A neutral oxygen interstitial defect in InAl$_{5}$N$_{5}$P (P3m1, no. 156) (48-atom supercell, elemental reference states) was studied in PBEsol, where its formation enthalpy equals -2.1 eV.

Within r²SCAN, ZnGeO3 (Pmma) is found to have an atomic volume of 12 A^3/atom.

Within r²SCAN, LaIrGaN (P4/nmm, no. 129) is found to have a 400–700 nm absorption cross section per volume of a sphere in water in the small-particle limit of 14 μm²/μm³ and a 700–1350 nm absorption cross section per volume of a sphere in water in the small-particle limit of 16 μm²/μm³.

Within r²SCAN+rVV10 with HSE06 band edges, the Mg(0001)/PdP$_{2}$O$_{6}$(210) contact (remark: this method failed a lab check: a barrier's change between two metals on one substrate) is found to have a barrier height Φ$_{Bn}$ of 2.44 eV and a barrier height Φ$_{Bp}$ of 1.51 eV.

the Hf$_{5}$O$_{2}$N$_{5}$ (31$\bar{3}$) surface (C2/m, no. 12) was studied in r²SCAN, where its electron work function equals 2.7 eV.

NiMn3Cr8S16 (R3m) was studied in r²SCAN, where its electron effective mass equals 5.50 m_e.

Within r²SCAN, scandium sesquiselenide (P$\bar{3}$1c, no. 163) is found to have a dimensionless Fröhlich coupling strength for electrons of 1.34, an electron-polaron binding energy E$_{b}$ of 49 meV, a polaronic electron mass of 1.2 m_e, a hole Fröhlich coupling constant of 0.945, a polaron binding energy for holes of 34 meV and a m$_{pol}$ (holes) of 0.55 m_e.

BaIrIn (C2/m) was studied in r²SCAN, where its mean atoms-in-molecules (AIM) basin volume for Ba equals 29.1 Å3, its mean atoms-in-molecules (AIM) basin volume for Ir equals 27.4 Å3 and its mean atoms-in-molecules (AIM) basin volume for In equals 30.6 Å3.